Simulation summary

[HSE06+D3] ZrTeS4 (P2/m), +1.8% shear strain between [100] and [010]: computed electronic band gap = 1.51 eV
[DFT (r2SCAN)] Ba2MgCu3P4 (P-4m2): computed electronic band gap = 0.00 eV
[vdW-DF2] Fe3PtO (Pm-3m), spins 120° order: computed electronic band gap = 0.00 eV
[DFT (r2SCAN)] LiRhNiIn (F-43m): computed electronic band gap = 0.00 eV
[mBEEF] NbPt (Pmma), +1.5% shear strain between [001] and [100]: computed electronic band gap = 0.00 eV [measured: unstrained NbPt (phase not stated): band gap 0 eV (a metal, no gap)]
[DFT (r2SCAN)] Na3Ba2CaP2Sb (Amm2): computed electronic band gap = 1.34 eV
[hybrid DFT (HSE06)] NaPrFeH6 (P3m1) (remark: 4f levels left out): computed electronic band gap = 2.97 eV
[DFT (r2SCAN)] HgGa4Bi4Se (R3m): computed electronic band gap = 0.00 eV
[hybrid DFT (HSE06)] Cu15TiMo8O32 (P1): computed electronic band gap = 1.54 eV
[DFT (r2SCAN)] Nb2PtNi (P4/mmm): computed electronic band gap = 0.00 eV
[DD-RSH-CAM with spin-orbit coupling] PbZrMoO6 (R3m): computed electronic band gap = 3.71 eV
[hybrid DFT (HSE06)] BaAg2Cl6 (Immm): computed electronic band gap = 0.00 eV
[hybrid DFT (HSE06)] C5H5N3O (P2_1/c): computed electronic band gap = 4.22 eV
[hybrid DFT (HSE06)] La4Ti9Si4O30 (C2/m): computed electronic band gap = 0.00 eV
[hybrid DFT (HSE06)] FrCuF4 (P4/mbm): computed electronic band gap = 3.68 eV
[DFT (r2SCAN)] V3MoFe2 (P4/mmm): computed electronic band gap = 0.00 eV
[hybrid DFT (HSE06)] Lu2WO6 (P2_12_12_1): computed electronic band gap = 4.99 eV
[DFT (r2SCAN)] LiYSi (P-62m): computed electronic band gap = 0.00 eV
[DFT (r2SCAN)] Pm3Nb2N6 (I4/mmm) (remark: 4f levels left out): computed electronic band gap = 0.00 eV
[r2SCAN+rVV10] CsBaAcCl6 (P-31c): computed electronic band gap = 5.81 eV
[HSE12] Pd5Zn2Cu (I4/mmm): computed electronic band gap = 0.00 eV
[hybrid DFT (HSE06)] LiAcMn2H8 (R-3): computed electronic band gap = 2.32 eV
[hybrid DFT (HSE06)] stannite Cu2ZnSiTe4 (I-42m): computed electronic band gap = 1.13 eV [measured: band gap 1.47 eV (tetragonal)]
[DFT (r2SCAN)] BiPdSbO6 (P312): computed electronic band gap = 1.21 eV